[r2SCAN meta-GGA] FePd₂Au (P4/mmm): volume of the unit cell (4 atoms) = 60.44 Å³
[r2SCAN meta-GGA] CuHf₂O₅ (P6̄m2): cell volume (Z = 1) = 114.3 Å³
[optB88-vdW] BaSr₃Zn₂ (P4mm): volume of the unit cell = 227.1 Å³, number of atoms in the cell = 6
[GGA-PBE] LiSc₂Pd (Fm3̄m): unit cell volume (Z = 4) = 297.6 Å³, volume per atom = 18.60 Å³
[MACE-MPA-0 (machine-learned potential)] Sr3Zr2O7 (I4/mmm): unit cell volume = 370.9 Å³, number of formula units Z = 2
[SevenNet-0 (machine-learned potential)] Ba₈Bi₄OH₂ (I4/mmm): unit-cell volume = 1093 Å³, number of atoms in the cell = 30
[r2SCAN meta-GGA] Cd8SeS3Te4 (Pm): cell volume V = 488.9 Å³, number of atoms in the cell = 16
[MACE-MPA-0 (machine-learned potential)] RbK3AuICl2 (Pm): unit cell volume (Z = 1) = 308.1 Å³